DFT results

Boltzmann transport at a constant relaxation time (r2SCAN's bands fitted to HSE06's, with spin-orbit coupling) gives rhombohedral Ag$_{3}$Cu$_{3}$Ta$_{2}$Te$_{8}$ (space group R3m, #160) (temperature: 600, bands: hse06, doping: 19) a Seebeck coefficient at 600 K and an electron concentration of 10¹⁹ cm⁻³ in the constant relaxation time approximation of -480 μV/K, an electron inertial (conductivity) effective mass at 600 K for n = 10¹⁹ cm⁻³ of 1.55 m₀, an electron Fermi-surface complexity factor (carrier density 10¹⁹ cm⁻³, T = 600 K) of 1.6, a maximum n-type power factor at 600 K (τ = 10 fs) of 17.9 μW/(cm K²), a maximum n-type power factor along the best axis at 600 K (τ = 10 fs) of 19.3 μW/(cm K²) and a peak σS² along the most favorable axis relative to σS² along the least favorable axis at equal n-type doping (600 K) of 1.1.